DFT results

compound & space group & theory & result \\
\hline
tetragonal CuAgIn$_2$Te$_4$ & No. 82 & PBEsol & unit-cell volume 500.1 Å³; number of formula units Z 2 \\
Zr4NbGa3 & I4/mmm & MACE-MPA-0 (machine-learned potential) & unit cell volume (16 atoms) 307.4 Å³; volume per atom 19.21 Å³ \\
In$_2$MnSe$_2$S$_2$ & C2 & r2SCAN+rVV10 & volume of the conventional unit cell (14 atoms) 365.1 Å³; volume per atom 26.08 Å³ \\
wurtzite CdSe & P6$_3$mc & RPBE & cell volume V 123.3 Å³; number of formula units Z 2; volume per atom 30.83 Å³ \\